First-principles data

R3̄m Bi₃Se₄ (0001)/P6₃/mmc MoSe₂ (0001) junction by r2SCAN+rVV10 (remark: this method failed a lab check: work of separation) → work of separation W_sep 0.259 J m-2
Pm3̄n Nb₃Te (110)/Fm3̄m Au (111) junction, coincidence cell 2 by r2SCAN+rVV10 → work of separation W_sep 4.07 J m-2, shortest nearest-neighbour distance across the interface 2.69 Å, contact potential difference V_CPD -1.67 eV
Pnnm PtO₂ (110)/Pmn2₁ Cu₂MgSiS₄ (110) junction by r2SCAN+rVV10 → work of separation W_sep 1.46 J m-2, shortest nearest-neighbour distance across the interface 1.88 Å, interfacial dipole energy 1.89 eV
Sn (100) on top of ScN (001) (rock salt structure) by r2SCAN+rVV10 (remark: this method failed its lab check) → work of separation W_sep 0.84 J m-2, work of adhesion (limited to the metal's work of cohesion) 0.84 J m-2, wetting angle 65 °
Fm3̄m HfN (100)/Cmcm CrB (010) junction by r2SCAN+rVV10 → work of separation W_sep 3.19 J m-2, shortest nearest-neighbour distance across the interface 2.13 Å, contact potential difference V_CPD -2.06 eV
Pnnm PtO₂ (110)/Pna2₁ ZnCl₂ (010) junction by r2SCAN+rVV10 → work of separation W_sep 1.60 J m-2, shortest nearest-neighbour distance across the interface 1.93 Å, interfacial dipole energy 0.23 eV
Fd3̄m Ti₂C (100)/F4̄3m ScPdSb (100) junction by r2SCAN+rVV10 (remark: this method failed a lab check: work of separation) → work of separation W_sep 2.10 J m-2
Au (111) on top of Zr-terminated CaZrO₃ (010) (orthorhombic perovskite structure) by r2SCAN+rVV10 (remark: this method failed a lab check: a work of adhesion's change between two substrates) → work of separation W_sep 1.00 J m-2, work of adhesion (limited to the metal's work of cohesion) 1.00 J m-2, wetting angle 101 °